DFT results

InPd7Ge2 (No. 139) by r²SCAN => avg. Im ε_inter for λ from 800 to 2500 nm 37
Cmcm ZrSi(001) on R-3m Cs2O(0001) by r2SCAN+rVV10 (remark: this method failed a lab check: work of separation) => work of separation W_sep 0.418 J m-2
VCrCo2 (P4/mmm) by r²SCAN => net spin moment 1.22 Bohr magnetons per atom
NiGeP3 (No. 9) by r²SCAN => Ni 3d PDOS at E_F (states/eV/Ni atom) 0.53, Ge 4s PDOS at E_F (states/eV/Ge atom) 0.11, Ge 4p PDOS at E_F (states/eV/Ge atom) 0.20, P 3p PDOS at E_F (states/eV/P atom) 0.16
InB4N5 (No. 44), at 3 GPa by r²SCAN (remark: without LO-TO splitting) => top zone-centre optical mode 1141 cm⁻¹
SnAg2Se2S (No. 36), S vacancy (V_{S}) by HSE06 => E(0/1-) - E_VBM 0.54 eV, E_CBM - E(0/1-) 0.27 eV
ZrSi2 on a BeTe(001) substrate by r²SCAN => interfacial energy per unit area (γ_int) 0.250 J m-2
CaTm2S4 (Pnma), at 300 K by r²SCAN => cubic anharmonic force as a percentage of the harmonic force at classical thermal displacements 18, percentage contribution of four-phonon processes to the scattering of heat-carrying phonons 4, coherences' conductivity κ_C as a percentage of total lattice thermal conductivity 5
Pa2MgK2Se6 (No. 12) by HSE06 => computed band gap 2.19 eV
Ga2Au2Mg2Ca (No. 166) by r²SCAN => Ca 3d PDOS at E_F (states/eV/Ca atom) 0.38, Au 5d PDOS at E_F (states/eV/Au atom) 0.073, Ga 4s PDOS at E_F (states/eV/Ga atom) 0.033, Ga 4p PDOS at E_F (states/eV/Ga atom) 0.58
RhMn2O6 (No. 162) by r2SCAN+U+rVV10 => Pugh's ratio B/G 2.07, longitudinal sound velocity 4.83 km s⁻¹, v_t 2.62 km s⁻¹, v_m 2.92 km s⁻¹, T_Debye 395 K, κ_L,min 1.2 W/mK
Al5PtCe (No. 123) by r²SCAN => volume-normalised absorption cross-section of a small spherical particle in water over 400–700 nm 15 μm²/μm³, volume-normalised absorption cross-section of a small spherical particle in water over 700–1350 nm 5.3 μm²/μm³
Zn2HgMgS4 (No. 121), Mg-on-Zn antisite defect (Mg_{Zn}), in the growth that favours it most by r2SCAN with HSE06 band edges => defect formation enthalpy with the Fermi energy at midgap 0.01 eV
NbFe5Al4 (P4/mmm) by r²SCAN => plasma energy 2.13 eV, v_F,rms 2.51 ×10⁵ m/s, ρλ 29.7 ×10⁻¹⁶ Ω m², lowest plasma frequency ω_p 1.67 eV, max. plasma freq. 2.33 eV, ρλ product along the best axis 25.9 ×10⁻¹⁶ Ω m²
SrPt (Pnma) by r²SCAN => absorptive part of the interband relative permittivity at 3 eV 11, absorptive part of the interband relative permittivity at 5 eV 5.3
RbNaWS4 (P21/m) by HSE06 => computed minimum direct energy gap 2.67 eV, bandgap calculated with spin–orbit coupling (SOC) 2.61 eV, computed spin-orbit-corrected direct band-gap energy 2.68 eV